crystal	space group	method	remark	result
C6H20N4Si	P-1	r²SCAN+rVV10 shifted to the HSE06 gap	-	refractive index at 589 nm at 34° to the c axis 1.57; RI at 589 nm (vibration direction 46° from a) 1.59; principal refractive index at 589 nm (34° from b) 1.60
Bi2Se3O10(11-1) with a SrSn(010) overlayer	-	r²SCAN+rVV10	this method failed a lab check: work of separation	work of separation W_sep 1.53 J/m2